Calculated properties

* CaAu₂Al₂ (I4/mmm): DFT-r2SCAN imaginary part of the dielectric constant due to interband transitions at 0.5 eV 69, imaginary part of the dielectric constant due to interband transitions at 0.75 eV 27, imaginary part of the dielectric constant due to interband transitions at 1 eV 23, imaginary part of the dielectric constant due to interband transitions at 1.25 eV 23, imaginary part of the dielectric constant due to interband transitions at 1.5 eV 25, imaginary part of the dielectric constant due to interband transitions at 2 eV 11
* Ba₂Rh₄Ge₅ (Cmcm): DFT-r2SCAN EFG Vzz (Ba) 14.9 ×10²¹ V/m², Ba quadrupolar asymmetry parameter ηQ 0.22, absolute value of eQV_zz/h at the barium nucleus 84.8 MHz, highest-frequency Ba NQR line 42.7 MHz
* ScSbSe₃ (P2₁/m), vacant antimony site (Va_Sb), in the growth that favours it most: r2SCAN+rVV10 with HSE06 band edges (remark: further charges may be stable) E_form (EF at midgap) -0.43 eV
* NaLuTe2 (P-3m1): BEEF-vdW compression modulus 31 GPa
* Y2Ga5 (C2/m): DFT-r2SCAN product of resistivity and electron mean free path along the least favourable axis 33.4 ×10⁻¹⁶ Ω m²
* BaCu₂TiS₄ (P2₁/c): DFT-HSE06 calculated minimum direct band gap 2.45 eV, calculated Eg (with SOC) 2.43 eV
* Na₂Rh₂US₆ (C2/m): DFT-r2SCAN distance to the convex hull 28 meV/atom, cohesive energy (E_coh) 4.49 eV atom⁻¹, density 5.02 g/cm^3, formation energy E_f calculated with spin–orbit coupling (SOC) -1.195 eV atom⁻¹
* ZnInGaO4 (R3m): DFT-r2SCAN modulus of rigidity 63.5 GPa, Young's modulus of elasticity 170 GPa, negative ratio of transverse to axial strain 0.34, density 6.39 g/cm^3, bulk modulus (K) 181 GPa, universal elastic anisotropy index 0.12; vs experiment: ZnInGaO4 (amorphous): density = 5.9 g/cm³ (film, X-ray reflectivity)